Calculated properties

zinc-blende InP in F-43m, #216, Sn$_\text{In}$–O$_\text{P}$ complex
functional: r²SCAN
lowest calculated energy vs. the NN pair (charge +2, separation 4.9 Å): -0.36 eV

Ga$_{4}$RhLaSi$_{2}$ in P4/mmm, #123
functional: HSE06
DOS near E$_{F}$ (about ±0.2 eV): 0.253 states/eV per atom

Pt$_{3}$ZrMg$_{2}$ in P-3m1, #164
functional: r²SCAN
real relative permittivity (n² − k²) at 633 nm: -8.4
imaginary part of the dielectric function at 633 nm: 8.8

PaMnSi2 in Cmcm
functional: r2SCAN+rVV10
cell volume per atom: 16.8 Å³/atom

L11 CuNi
functional: r²SCAN
largest sphere-integrated spin magnetic moment: 0.45 Bohr magnetons

TaHf$_{2}$Mg$_{3}$N$_{6}$ in C2/m, #12
functional: r²SCAN
occupation n_5d per Hf atom: 2.1
mean energy of the filled hafnium 5d states measured from the Fermi level: -5.35 eV
occupation n_5d per Ta atom: 2.9
mean energy of the filled tantalum 5d states measured from the Fermi level: -5.31 eV
occupation n_2p per N atom: 4.5
mean energy of the filled nitrogen 2p states measured from the Fermi level: -4.80 eV

Ca$_{2}$GeBr$_{6}$ in P-31m, #162
functional: r2SCAN+rVV10
monolayer thickness between outermost atomic centers: 3.14 Å
layer strain upon isolation from the bulk: 0.0 %
interlayer d-spacing of the bulk: 6.27 Å
shortest interlayer contact: 3.91 Å

WV$_{8}$Ta$_{3}$ in P3m1, #156
functional: r²SCAN
plasma frequency: 2.96 eV
rms band velocity at the Fermi level: 3.10 ×10⁵ m/s
ρλ: 18.3 ×10⁻¹⁶ Ω m²
minimum plasma energy ħω_p: 2.01 eV
maximum Drude plasma frequency: 3.33 eV
ρ$_{0λ}$ along the best axis: 14.3 ×10⁻¹⁶ Ω m²

Ga2Si2O7 in C2/m, on the lattice of In2Si2O7
functional: HSE06+BSE
n(589 nm) with excitonic effects: 1.928

amorphous Al$_{19.9}$Si$_{12.7}$Y$_{4.9}$O$_{62.5}$
functional: r2SCAN+rVV10
remark: a learned potential made the glass
ρ: 3.133 g cm⁻³
Young's modulus: 107.542 GPa
mean number of nearest neighbours around a cation: 4.511
mean bond length: 1.837 Å
ΔE$_{f}$: -3.204 eV per atom

V$_{x}$Ti$_{1-x}$O$_{2}$ (x = 0.25) in Pmma, #51, randomly mixed alloy
functional: r2SCAN+U
cell volume per atom: 10.3 Å³/atom

Zn$_{x}$Cd$_{1-x}$Se (x = 0.375)/Hg$_{0.125}$Cd$_{0.8125}$Mg$_{0.0625}$S$_{0.75}$Se$_{0.25}$ on InP(001)
functional: HSE06 + spin-orbit coupling
CBO (second layer relative to the first layer): -0.246 eV
VBO (first layer relative to the second layer): 0.325 eV
computed energy gap of the first layer: 1.62 eV
computed energy gap of the second layer: 1.70 eV